DFT results

r²SCAN + SOC gives triclinic CsHSeO$_3$ (P$\bar{1}$) a valence spin splitting of 0.00 meV, a valence spin splitting coefficient α of 0.00 eV Å, a conduction spin splitting of 0.00 meV and a conduction spin splitting coefficient α of 0.00 eV Å.

r²SCAN predicts that orthorhombic Y$_3$LaAs$_4$ (Cmmm) has a calculated band gap of 0.0 eV.

r²SCAN+U predicts that double perovskite MoMnSr$_2$O$_6$ (P2$_1$/c) has a bulk modulus of 136 GPa.

r²SCAN gives the (01-12) surface of BaCa2Mg9 (R-3m) (ending in 3 Mg over Ca) a tensile surface stress averaged over directions of 0.2 N/m.

r²SCAN predicts that YSi3 (I4/mmm) has an electron phonon coupling lambda of 0.61, a three lowest branches share of lambda of 15 %, a superconducting temperature of 3.6 K, a superconducting temperature anisotropic of 3.7 K, a superconducting temperature by McMillan's formula of 4.0 K and a superconducting temperature by Allen and Dynes formula of 4.1 K.

HSE gives tetragonal MoZrSi$_6$ (P4/mmm) (keeping the ZrMoAl$_6$ lattice) a density of states within about 0.2 eV of the Fermi level of 0.544 states/eV per atom, a spin polarisation near the Fermi level of 8.32 % and a largest spin moment on one atom of 0.778 μB.

r²SCAN shifted to the HSE06 gap gives tetragonal MgBaO$_2$ (P4/nmm) a refractive index at 589 nm (across c) of 1.88 and a refractive index at 589 nm (along c) of 1.93.

HSEsol predicts that monoclinic Ga$_{16}$PdSr$_7$Te$_{16}$Se$_{16}$ (P2) has a calculated band gap of 1.5 eV.